Computed values

formula; symmetry; system; method; mean nearest-neighbor separation [Å]; shortest As–X distance (X in the first shell) [Å]; largest As–ligand distance in the first coordination shell [Å]
TaMoAs2; Imm2, no. 44; +2% biaxial strain in the (100) plane, other dimensions held; r2SCAN; 2.610; 2.597; 2.644